Crystal	Symmetry	Method	Remark	Result
Pd3CuIn2	P4/mmm	hybrid DFT (HSE06)	-	volume of the unit cell 97.00 Å³; number of atoms in the cell 6; volume per atom 16.17 Å³
Mn4N	P-43m	PET-OMat-S (machine-learned potential)	-	cell volume 55.79 Å³; number of atoms in the cell 5
Li5PS	P4/mmm	DFT (PBEsol)	-	volume of the conventional unit cell 97.07 Å³; number of formula units Z 1
PbSi6C2Ge5	R3m	N12	-	unit-cell volume (hexagonal axes) 791.5 Å³; number of formula units Z 3
SrCaPd2Ga4Si2	C2	HSEsol	-	cell volume V 366.5 Å³; number of formula units Z 2; volume per atom 18.32 Å³
TiRh2Cu	P42/mmc	DFT (r2SCAN)	-	unit cell volume 107.5 Å³; number of atoms in the cell 8; volume per atom 13.44 Å³
Ba2Pd2Au	Cmce	DFT (PBEsol)	-	volume of the conventional unit cell (Z = 4) 506.2 Å³
KTl2Cl3	Immm	r²SCAN+rVV10	-	unit cell volume (Z = 2) 378.7 Å³; volume per atom 31.56 Å³
FrNiCoF6	Imma	r²SCAN+U	-	cell volume (Z = 4) 551.5 Å³
Nb6CN5	P-3m1	PET-OMat-S (machine-learned potential)	-	volume of the unit cell 134.1 Å³; number of formula units Z 1
Ni3Al3Si	R-3m	hybrid DFT (HSE06)	-	cell volume (hexagonal axes, 21 atoms) 267.4 Å³; volume per atom 12.73 Å³
NiPd3	I4/mmm	DFT (PBE)	-	conventional cell volume (Z = 2) 115.0 Å³; volume per atom 14.38 Å³
Te	C2/m	rev-vdW-DF2	doubtful: it relaxed to a cell whose proportions differ from the given one's by over 8%	unit cell volume 200.8 Å³; number of atoms in the cell 6; volume per atom 33.47 Å³
SrPbBr4	P2/m	r²SCAN+rVV10	-	unit cell volume (6 atoms) 215.1 Å³; volume per atom 35.85 Å³
Sc2Ti3Si4	P21/c	DFT (r2SCAN)	-	volume of the unit cell 295.7 Å³; number of atoms in the cell 18
K3RbGe2As4	Cm	DFT (r2SCAN)	-	unit cell volume 633.2 Å³; number of formula units Z 2